DFT results

formula  symmetry  system  theory  remark  formation energy [eV per atom]
Y2La2O  P4/mmm  -  HSE06  doubtful: it includes the strain energy of another functional's geometry  -1.06
YPd4Si2  P42/mnm  -  r2SCAN  -  -0.86
HgZnBe2Se4  I-42m  -  r²SCAN+rVV10  -  -0.68
Pt2Au2IrO5  Pm  -  r2SCAN  -  -0.53
CaTm5MgS8  Cmc21  -  r2SCAN  -  -2.23
NiRuRhPt  I-4m2  -  r2SCAN  -  0.00
NiPbF6  R-3  -  HSE06  -  -2.15
Ga3Mo4Se10S  P321  no spin  r²SCAN+rVV10  -  -0.74
LuNiC2  Amm2  -  HSE06  -  -0.35
BaPbGe2O6  Fm-3m  -  HSE06  -  -1.72
CdMnAu2  Fm-3m  -  PBEsol  -  -0.05
PbCdUO6  Pmma  -  r2SCAN  -  -2.08